{"compound": "WSi (tungsten silicide)", "space_group": "P4/nmm", "system": "+2% uniaxial strain along [100], other dimensions held", "method": "HSE06 hybrid DFT", "theoretical band gap [eV]": 0.0}